compound & space group & case & theory & remark & result \\
\hline
monoclinic Li$_2$NiP$_2$O$_7$ & P2$_1$, no. 4 & - & r2SCAN+U & - & maximum sphere-projected spin moment 1.73 Bohr magnetons; average spin splitting in the highest 1 eV of occupied states 0.022 eV; avg. spin splitting (CBM to CBM + 1 eV) 0.004 eV; energy difference E$_{non}$-AM − E$_{AM}$ between the most stable non-altermagnetic and altermagnetic orders 0.3 meV per magnetic atom \\
Rb2PaS3 & C2/m & - & r2SCAN+rVV10 & - & occupation n_4p per Rb atom 6.0; DOS-weighted average of E − E$_{VBM}$ over occupied Rb 4p states -11.91 eV; occupation n_6d per Pa atom 2.3; occupation n_5f per Pa atom 1.8; DOS-weighted average of E − E$_{VBM}$ over occupied Pa 5f states -1.17 eV; occupation n_3p per S atom 4.8 \\
trigonal W$_2$TiSe$_4$Te$_2$ & P3m1, no. 156 & - & rVV10 & - & formation enthalpy -0.41 eV per atom \\
tetragonal ordered AlSb$_{0.5}$As$_{0.5}$ & I-42d, no. 122 & - & HSE06 & - & calculated bandgap energy 1.83 eV \\
cubic Y-Mg-In compound Y$_2$MgIn & Fm-3m, no. 225 & - & r²SCAN & - & formation enthalpy -0.42 eV per atom \\
HfAu3 & Pmmn & - & r²SCAN & - & C$_{abs}$/V of a small sphere in water (400–700 nm) 17 μm²/μm³; C$_{abs}$/V of a small sphere in water (700–1350 nm) 5.4 μm²/μm³ \\
spinel MgMn$_2$O$_4$ & I4$_1$/amd, no. 141 & - & r2SCAN+U and HSE06 & - & highest polar LO phonon frequency 754 cm-1 \\
monoclinic CrZr$_2$S$_4$ (chromium zirconium sulfide) & C2/m, no. 12 & - & PBEsol & - & ħω_p for each spin channel 1.5 eV; N(E$_F$) per spin 0.30 per eV per atom; electron–phonon coupling constant λ for each spin channel 0.67; transport electron-phonon coupling constant for each spin channel 0.64 \\
monoclinic ordered MoS$_{0.6}$Se$_{1.4}$ & Cm, no. 8 & 2D sheet, 2L & PET-OMAD-S+D3(BJ) (machine-learned potential) & - & cleaving energy 0.88 J/m2 \\
Fe2O(O2)2 & Imm2 & transition: Néel & HSE06 fit to orders & - & mean-field Néel temperature T_N from HSE06 energy mapping 913 K; Weiss temperature θ from exchange constants fitted to HSE06 spin-configuration energies -1094 K; HSE06 spin-wave bandwidth from exchange constants fitted to magnetic orderings 67 meV; magnon velocity from HSE06 energy mapping 19.2 km s⁻¹ \\
rhombohedral MgSnF$_6$ (magnesium tin fluoride) & R-3, no. 148 & (01-12) surface plane, terminated by half a plane of F, with 2 F and MgSn beneath, from the bulk band edges & r²SCAN & - & valence band maximum below the vacuum level 11.39 eV \\
TiPd5Ag2 & I4/mmm & - & r²SCAN & - & average Bader charge of Ti 1.60 e; average Bader charge of Pd -0.35 e; average Bader charge of Ag 0.08 e \\
hexagonal NbN(10-11) on top of BaMg$_2$P$_2$(0001) & - & - & r2SCAN+rVV10 & this method failed a lab check: work of separation & interface separation energy 2.31 J/m2 \\
triclinic KLiNp$_2$Br$_8$ (potassium lithium neptunium bromide) & P-1, no. 2 & - & r2SCAN+rVV10 & - & calculated minimum direct energy gap 1.71 eV; calculated SOC-corrected band gap 1.61 eV \\
orthorhombic Sc-Co-In compound ScCoIn & Cmcm, no. 63 & - & r²SCAN & - & plasma frequency 3.67 eV; root-mean-square Fermi velocity 5.34 ×10⁵ m/s; λ × ρ$_0$ 20.5 ×10⁻¹⁶ Ω m²; ħω_p,min 3.41 eV; ω$_p$,max 3.94 eV; resistivity scaling figure of merit ρλ for the best axis 17.6 ×10⁻¹⁶ Ω m² \\
Pb2SnS2Cl2 & C2/m & - & r2SCAN+rVV10 & - & E_above_hull 116 meV per atom; crystal binding energy relative to isolated atoms 3.49 eV per atom; density ρ 5.46 g cm⁻³; energy of formation including the spin-orbit interaction -0.789 eV per atom \\